First-principles data

Hole carriers in monazite-type yttrium phosphate was studied in HSE06+SOC (remark: The holes are so heavy that they may hop rather than move in bands, which the calculation assumes), where its 900 K Seebeck coefficient when doped to 1e+18 carriers per cubic centimeter equals 818 μV K⁻¹, its 900 K Seebeck coefficient when doped to 1e+19 carriers per cubic centimeter equals 620 μV K⁻¹, its 900 K Seebeck coefficient when doped to 1e+20 carriers per cubic centimeter equals 421 μV K⁻¹ and its 900 K Seebeck coefficient when doped to 1e+21 carriers per cubic centimeter equals 222 μV K⁻¹.

B2 RhAl (Pm-3m) was studied in PBEsol+DMFT at 600 K with a fixed double counting, paramagnetic, where its charge gap of the paramagnetic DMFT solution equals 0.0 eV, its DMFT mass enhancement 1/Z equals 1.10, its Sommerfeld coefficient γ per formula unit from DMFT equals 1.2 mJ/(mol K²), its largest single-axis instantaneous local moment from dynamical mean-field theory equals 1.12 μ_B and its max. long-lived local moment mz (DMFT, PM phase) equals 0.00 μ_B.

LiTl₂VCl₆ (C2/m) was studied in r²SCAN+U+rVV10, where its DOS effective mass md* of the conduction band equals 8.0 m_0, its effective DOS Nc (T = 300 K) equals 5.6e+20 per cm³, its energy separation to the next conduction band of the same spin equals 1.17 eV, its hole effective mass equals 5.4 m_0, its mh* (DOS) equals 8.7 m_0 and its Nv at 300 K equals 6.4e+20 per cm³.

Within r²SCAN+rVV10, C16H13BrO4 (P-1) is found to have a bromine electric field gradient (Vzz) of 74.0 ×10²¹ V/m², a quadrupole asymmetry parameter for bromine of 0.12, an abs(CQ) for Br of 552 MHz and a frequency of the uppermost Br NQR line of 277 MHz.

Within HSE06+SOC, hole carriers in niobium diphosphide (NbP₂) (C2/m) is found to have a 600 K Seebeck coefficient when doped to 1e+18 carriers per cubic centimeter of 19 μV K⁻¹, a 600 K Seebeck coefficient when doped to 1e+19 carriers per cubic centimeter of 24 μV K⁻¹, a 600 K Seebeck coefficient when doped to 1e+20 carriers per cubic centimeter of 58 μV K⁻¹ and a 600 K Seebeck coefficient when doped to 1e+21 carriers per cubic centimeter of 56 μV K⁻¹.

Within r²SCAN+U, Ba₄MnTa₃O₁₂ (Im3̄m) is found to have a quadrupole asymmetry parameter for tantalum of 0.00, an abs(CQ) for Ta of 3242 MHz and a frequency of the uppermost Ta NQR line of 695 MHz.

an orthorhombic YFeO₃(100)/cubic C(100) stack was studied in r²SCAN+rVV10, where its work of separation W_sep equals 2.20 J/m^2, its minimum interfacial distance equals 1.42 Å and its potential step due to the interface dipole equals -1.08 eV.

Ba₂Cu₃O₅ (Cmmm) was studied in Boltzmann equation in the hybrid HSE06, where its off-diagonal share of the lattice thermal conductivity at 300 K in an HSE06 BTE calculation equals 8.40 % and its HSE06 mean relative line width of the phonon modes at 300 K from the Peierls-Boltzmann equation equals 2.75 %.

Mg incorporated on the Cu sublattice in TlCuThSe₃ (Cmcm) (in the growth regime where the defect forms most readily) was studied in r²SCAN+rVV10 with HSE06 band edges (remark: further charges may be stable), where its formation energy with the Fermi level at midgap equals 0.94 eV.

Within r²SCAN+rVV10, GeSb₄Se₇ (P3̄m1) is found to have an energy above the hull (EAH) of 25 meV per atom, a cohesive energy of 3.10 eV atom⁻¹, a volumetric mass density of 5.85 g/cm^3 and a formation enthalpy with spin-orbit coupling of -0.248 eV atom⁻¹.

Within HSE06, SrMn₇O₁₂ (Im3̄) is found to have a computed band gap in one spin channel of 4.77 eV.

Within r2SCAN, In4P2AsSb (P3m1) (remark: doubtful) is found to have a phonon thermal conductivity along the c-axis at 300 K of 12.19 W/m·K.

O vacancy in TaOI2 (C2/m) was studied in r²SCAN+rVV10 with HSE06 band edges, where its ZPL position for electron capture by a center of charge +2 equals 0.86 eV, its relaxation energy E_rel (electron capture, initial charge +2) equals 0.42 eV, its average vibrational quantum for electron capture by a centre of charge +2 equals 57 meV, its lower-bound Huang-Rhys factor for capture of an electron by the defect with charge +2 equals 7.4, its classical electron capture barrier for charge state +2 equals 0.11 eV and its emission peak energy for radiative electron capture in charge state +2 equals 0.44 eV.

Within r2SCAN, Sc4Ru2CuZn (R-3m) is found to have a compression modulus of 121 GPa.

AcAgOS (P4/nmm) was studied in r²SCAN+SOC, where its bandgap (r2SCAN, SOC included) equals 1.57 eV.

The (110) face of InAlAsSb (Pmn2₁) (slab thickness = 11.2 Å) was studied in SCAN (remark: doubtful: it includes the strain energy of another functional's geometry), where its surface energy equals 0.53 J/m^2.

Within r²SCAN+rVV10, KCuTiTeSe₂ (Cmcm) is found to have an average volume of potassium atoms by Bader partitioning of 21.3 Å^3, an average volume of copper atoms by Bader partitioning of 13.8 Å^3, an average volume of titanium atoms by Bader partitioning of 10.4 Å^3, an average volume of tellurium atoms by Bader partitioning of 35.2 Å^3 and an average volume of selenium atoms by Bader partitioning of 33.5 Å^3.

Ca₂Fe₂N₃ (C2/m) was studied in r2SCAN, where its computed band-gap energy equals 0.64 eV.

The (101̄0) face of Y₆RuGa₂ (P6̄2m) (slab thickness = 13.4 Å) was studied in HSE06 (remark: doubtful: it includes the strain energy of another functional's geometry), where its surface energy equals 1.07 J/m^2.

FeCoIrAl (F4̄3m) was studied in r2SCAN, where its interband imaginary permittivity ε″ at 3 eV equals 17 and its interband imaginary permittivity ε″ at 5 eV equals 8.1.

Within MACE-MPA-0 (machine-learned potential), MnCu₄ZnInGa (P4/mmm) ((1,1) superlattice) (remark: doubtful: it relaxed to a cell whose proportions differ from the given one's by over 8%) is found to have a Hill-averaged shear modulus GH of 27.36 GPa, a VRH-averaged elastic modulus E of 75.67 GPa, an elastic tensor component C11 of 173.2 GPa, an elastic tensor component C12 of 41.36 GPa, an elastic tensor component C13 of 106.7 GPa and an elastic tensor component C33 of 117.2 GPa.

a tetragonal Si₃Ge(210) [diamond structure (310)]/orthorhombic TcP₃(100) stack was studied in r²SCAN+rVV10, where its work of separation W_sep equals 1.90 J/m^2, its minimum interfacial distance equals 2.24 Å and its potential step due to the interface dipole equals -0.231 eV.

Within r²SCAN+U+rVV10, CuMnI4 (I-4) is found to have a copper 3d density of states at the Fermi energy per eV per copper atom of 1.07, a manganese 3d density of states at the Fermi energy per eV per manganese atom of 0.088 and an iodine 5p density of states at the Fermi energy per eV per iodine atom of 0.64.

Within r²SCAN+rVV10, GeSiAsP (P3m1) (600 K) is found to have a median speed of heat-carrying phonons along the lowest-κ direction of 1.6 km s⁻¹ and a median heat-carrier lifetime in the least thermally conductive direction of 110 ps.